First-principles data

ScTi2TaO8 (I-4m2) | PET-OMat-S+D3(BJ) (machine-learned potential) | unit cell volume (Z = 2): 284.8 Å³
Na3BrF2 (P-3m1) | SOGGA11 | cell volume: 122.4 Å³ | number of formula units Z: 1 | volume per atom: 20.39 Å³
Rb2NaMnO4 (P21/m) | HSE06 | conventional cell volume: 282.9 Å³ | number of formula units Z: 2
Sr2GdCu3O7 (Pmmm) | r2SCAN+U | volume of the conventional unit cell: 164.5 Å³ | number of formula units Z: 1
Rb3TlMn2Br8 (P-3m1) | r2SCAN+U+rVV10 | conventional cell volume: 530.5 Å³ | number of atoms in the cell: 14
In2PSb (Cm) | PET-MAD-S 1.6 (machine-learned potential) | conventional cell volume (16 atoms): 479.3 Å³
KScSeTe (R3m) | PBEsol | volume of the unit cell (hexagonal axes): 337.3 Å³ | number of formula units Z: 3 | volume per atom: 28.11 Å³
La2NiIn5Ga5 (I-4m2) | SevenNet-0 (machine-learned potential) | cell volume V: 618.6 Å³ | number of atoms in the cell: 26
Tl3VS4 (I-43m) | revPBE+D3 | unit-cell volume (Z = 2): 418.1 Å³ | volume per atom: 26.13 Å³
W2Ru5SiB2 (P4/mbm) | r2SCAN | volume of the unit cell (Z = 2): 242.6 Å³
MnGaAl2 (I4/mmm) | r2SCAN | volume of the conventional unit cell: 117.0 Å³ | number of formula units Z: 2 | volume per atom: 14.62 Å³
MgSn2ZnO4 (P4mm) | rVV10 | cell volume: 124.3 Å³ | number of formula units Z: 1
YAsO3 (P21/c) | r2SCAN+rVV10 | unit cell volume (Z = 4): 289.0 Å³
antiperovskite AlY3C | r2SCAN+D3(BJ)-ATM | unit-cell volume (Z = 1): 115.7 Å³
scheelite-type PWO (I41/a) | revTPSS | unit cell volume (Z = 4): 362.2 Å³
W4SSe7 (P3m1) | GFN1-xTB (tight binding) | volume of the conventional unit cell (12 atoms): 223.0 Å³
chalcopyrite InGaP2 (I-42d) | r2SCAN+D3(BJ) | conventional cell volume: 360.4 Å³ | number of formula units Z: 4
Mn5Te8 (P-3m1) | r2SCAN+rVV10 | unit cell volume: 338.7 Å³ | number of atoms in the cell: 13
HfMoO5 (Pmc21) | PBEsol | unit cell volume (Z = 2): 243.8 Å³ | volume per atom: 17.41 Å³
MgZnO2 (P-4m2) | PET-OMAD-S (machine-learned potential) | volume of the unit cell: 47.46 Å³ | number of formula units Z: 1
ScAuZnIn (F-43m) | PBEsol | volume of the conventional unit cell: 289.9 Å³ | number of atoms in the cell: 16
HgMg4S5 (R3m) | PBEsol | conventional cell volume (hexagonal axes): 693.3 Å³ | number of atoms in the cell: 30 | volume per atom: 23.11 Å³
ScTaMn4 (R3m) | r2SCAN | conventional cell volume (hexagonal axes, Z = 3): 267.5 Å³
indium(III) nitride (P4/nmm) | r2SCAN+rVV10 | cell volume: 59.48 Å³ | number of formula units Z: 2